- rhombohedral lanthanum gallate (LaGaO3), temperature: 800: self-consistent phonons (a learned potential corrected by r²SCAN, on DFT's structure as the potential relaxed it when warm) SCPH vibrational entropy S_vib at 800 K (r2SCAN-corrected potential) 219.5 J/(mol K), SCPH anharmonicity σ at T = 800 K excluding zero-point fluctuations (interatomic potential corrected to the r2SCAN level) 0.34